Computed values

MgCdZn2Se4 (I-42m) by MACE-MPA-0+D3(BJ) (machine-learned potential) => conventional cell volume 400.1 Å³, number of formula units Z 2, volume per atom 25.01 Å³
rhombohedral Bi2Cu2Se5 (R-3m) by HSE06+D3 => conventional cell volume (hexagonal axes, Z = 6) 1290 Å³, volume per atom 23.89 Å³
monoclinic Pt2GeSi (P21/c) by r2SCAN => conventional cell volume 252.5 Å³, number of formula units Z 4
Zr2NbC2N (I4/mmm) by r2SCAN => conventional cell volume (12 atoms) 146.4 Å³